crystal, symmetry, system, functional, calculated VBM–CBM gap [eV]
monoclinic Na3Ag2AuF6, C2/m, "under biaxial strain of +1.6% in the (001) plane, other dimensions fixed", LDA, 1.90
trigonal CsKGe2Sb2, P3m1, at the lattice parameters of CsKGe2As2, SCAN0, 1.70